tetragonal NbSrO2Se (P4/mmm) was studied in DFT-LDA, where its volume of the conventional unit cell (Z = 1) equals 83.53 Å³.

Within r²SCAN, KLi4Br5 (Cc) is found to have a unit cell volume of 1134 Å³, a number of formula units Z of 4 and a volume per atom of 28.36 Å³.

Within r²SCAN, monoclinic indium gallium aluminum phosphide (In3Ga4AlP8) (Pm) is found to have a unit-cell volume of 356.1 Å³, a number of formula units Z of 1 and a volume per atom of 22.26 Å³.

Within r²SCAN, trigonal intermetallic SrScGa2Al2 (P-3m1) is found to have a cell volume V of 130.9 Å³ and a number of formula units Z of 1.

Within r2SCAN+rVV10, H4P3O2Cl7 (P1) is found to have a cell volume V (16 atoms) of 344.3 Å³.

Within GGA-PBE, CsBC2O6 (C2) is found to have a volume of the unit cell (20 atoms) of 287.8 Å³.

Within rVV10, triclinic C9H5N (P-1) is found to have a unit cell volume (Z = 2) of 325.3 Å³.

trigonal scandium copper indium oxide (ScCu2InO4) (P312) was studied in SevenNet-0 (machine-learned potential), where its conventional cell volume (24 atoms) equals 328.2 Å³ and its volume per atom equals 13.68 Å³.

orthorhombic ordered PdGe0.5Si0.5 (Pmn2_1) was studied in GGA-PBE, where its cell volume equals 126.6 Å³ and its number of atoms in the cell equals 8.

Within r²SCAN, monoclinic nickel zinc boride (Ni3Zn2B) (C2/m) is found to have a cell volume V of 249.4 Å³ and a number of formula units Z of 4.

Within r2SCAN+rVV10, orthorhombic ordered IrTe0.5S1.5 (Pnma) is found to have a volume of the unit cell (24 atoms) of 454.1 Å³ and a volume per atom of 18.92 Å³.

Within GAM, rhombohedral vanadium chromium sulfide (VCr3S6) (R-3) (remark: not the ground state) is found to have a unit cell volume (hexagonal axes, 30 atoms) of 549.0 Å³.